Simulation summary

| Formula | Symmetry | Theory | Result |
|---|---|---|---|
| KNaEuNbO5 | P4/nmm | DFT (r2SCAN) | mean on-site force constant Φ_ii of K 32 N/m; mean on-site force constant Φ_ii of Na 83 N/m; mean on-site force constant Φ_ii of Eu 191 N/m; mean on-site force constant Φ_ii of Nb 622 N/m; mean on-site force constant Φ_ii of O 190 N/m |
| Ca2Pt3O8 | R-3m | DFT (r2SCAN) | mean on-site force constant Φ_ii of Ca 142 N/m; mean on-site force constant Φ_ii of Pt 675 N/m; mean on-site force constant Φ_ii of O 241 N/m |
| CuAsOSe | P21 | DFT (r2SCAN) | mean on-site force constant Φ_ii of Cu 58 N/m; mean on-site force constant Φ_ii of As 270 N/m; mean on-site force constant Φ_ii of O 210 N/m; mean on-site force constant Φ_ii of Se 114 N/m |
| Be2Sn2AsP3 | C2 | DFT (r2SCAN) | mean on-site force constant Φ_ii of Be 127 N/m; mean on-site force constant Φ_ii of Sn 194 N/m; mean on-site force constant Φ_ii of As 173 N/m; mean on-site force constant Φ_ii of P 180 N/m |
| Sr-Ni-Al compound SrNi2Al9 | P6/mmm | DFT (r2SCAN) | mean on-site force constant Φ_ii of Sr 44 N/m; mean on-site force constant Φ_ii of Ni 182 N/m; mean on-site force constant Φ_ii of Al 111 N/m |
| magnesium molybdenum oxide (Mg2Mo3O8) | P63mc | r²SCAN+U | mean on-site force constant Φ_ii of Mg 182 N/m; mean on-site force constant Φ_ii of Mo 593 N/m; mean on-site force constant Φ_ii of O 250 N/m |
| HgGaSbTe | R3m | r²SCAN+rVV10 | mean on-site force constant Φ_ii of Hg 73 N/m; mean on-site force constant Φ_ii of Ga 118 N/m; mean on-site force constant Φ_ii of Sb 141 N/m; mean on-site force constant Φ_ii of Te 110 N/m |
| vanadium oxytrifluoride | P21/c | r²SCAN+rVV10 | mean on-site force constant Φ_ii of V 701 N/m; mean on-site force constant Φ_ii of O 310 N/m; mean on-site force constant Φ_ii of F 176 N/m |
| wurtzite cadmium oxide | P63mc | DFT (r2SCAN) | mean on-site force constant Φ_ii of Cd 144 N/m; mean on-site force constant Φ_ii of O 149 N/m |
| Zr3GeO8 | I-42m | DFT (r2SCAN) | mean on-site force constant Φ_ii of Zr 346 N/m; mean on-site force constant Φ_ii of Ge 516 N/m; mean on-site force constant Φ_ii of O 241 N/m |
| FeTa3S6 | P6322 | DFT (r2SCAN) | mean on-site force constant Φ_ii of Fe 83 N/m; mean on-site force constant Φ_ii of Ta 300 N/m; mean on-site force constant Φ_ii of S 192 N/m |
| Zn2(SO3)(SO4) | P-1 | DFT (r2SCAN) | mean on-site force constant Φ_ii of Zn 146 N/m; mean on-site force constant Φ_ii of S 934 N/m; mean on-site force constant Φ_ii of O 327 N/m |